1. ordered Sn₀.₅Ge₀.₅O [P4mm]: rVV10 volume of the conventional unit cell (4 atoms) 67.18 Å³
2. Sc4Bi2O [I4/mmm]: r²SCAN+rVV10 cell volume 291.6 Å³, number of formula units Z 2, volume per atom 20.83 Å³
3. Cu₂CdGeSTe₃ [Cm]: GGA-PBEsol unit cell volume (Z = 2) 408.5 Å³
4. Hg₂CdSeTe₂ [P3m1]: r²SCAN volume of the unit cell 200.1 Å³, number of formula units Z 1
5. cubic perovskite KBiO3 [Pm-3m]: rSCAN volume of the conventional unit cell (Z = 1) 74.44 Å³
6. In₃GaB₂As₆ [P3m1]: r²SCAN volume of the unit cell 269.6 Å³, number of formula units Z 1, volume per atom 22.47 Å³
7. ordered CdSn₀.₅Si₀.₅P₂ [I-4]: GGA-PBEsol unit cell volume 367.2 Å³, number of atoms in the cell 16
8. ThRh₃CdS₂ [R-3m]: GGA-PBE unit-cell volume (hexagonal axes, 21 atoms) 403.0 Å³
9. BaSmIr [Pbcm]: GGA-PBEsol volume of the conventional unit cell (12 atoms) 355.8 Å³
10. BaSrZrPdO6 [F-43m]: GGA-PBEsol unit cell volume 525.7 Å³, number of formula units Z 4, volume per atom 13.14 Å³
11. Mo₂GeSi [Fm-3m]: LDA volume of the unit cell 223.8 Å³, number of formula units Z 4
12. Li₄MgSb₂ [R-3m]: HSE unit-cell volume (hexagonal axes, Z = 3) 418.7 Å³
13. HfSi2O6 [C222]: PET-OMat-S (machine-learned potential) conventional cell volume 310.0 Å³, number of atoms in the cell 18
14. TaTiN [P4/nmm]: PET-OMat-S (machine-learned potential) cell volume (6 atoms) 77.32 Å³
15. Mn₆Co₄Al₅ [I4/mmm]: r²SCAN cell volume 373.5 Å³, number of atoms in the cell 30
16. GeSiO₄ [I4₁md]: WC unit cell volume 210.7 Å³, number of formula units Z 4, volume per atom 8.780 Å³